DFT results

Ta2SiTe4 (P21/c)
functional: r²SCAN+rVV10
conventional cell volume: 363.6 Å³
number of formula units Z: 2